Computed values

compound	space group	theory	remark	magnetic moment per formula unit [μB]
SrCuAlSi₂S₇	P3₁	DFT-r2SCAN	-	0.00
NaTi₇V₇O₂₄(SO₄)	P1	r²SCAN+U	the magnetic order is undecided	10.00
CsTaS₃	P6₃/mmc	r²SCAN+rVV10	-	0.00
Sr₃NiPtO₆	R3̄c	EV93	other calculations of this phase find no net moment	2.00
LiCaC₂N	Cm	DFT-r2SCAN	-	0.00
U₃FePt₂Ga₃	P6̄	DFT-PBEsol	doubtful; another spin order may be lower	4.24
Pd13Ga5	C2/m	DFT-PBE	-	0.00
Cs₃Ca₈Ni₈Ru₁₆Si₈P₁₆	Immm	DFT-r2SCAN	-	0.00
Ba3TiRe2O9	Amm2	r²SCAN+U	-	0.00
Li₂O₂	P1̄	DFT-r2SCAN	-	0.00
Co3PdC	Pm-3m	DFT (LDA)	another spin order may be lower	3.04
SrMnGa3	Pm-3m	DFT-HSE06	-	0.00
Ba₂ZnO₃	C2/c	DFT-HSE06	-	0.00
cubic FeF₃	Pm3̄m	DFT-HSE06	-	0.00
UPtAs	P6₃/mmc	DFT-r2SCAN	the magnetic order is undecided	2.98
NaAlSiSe₄	I4̄	DFT-r2SCAN	-	0.00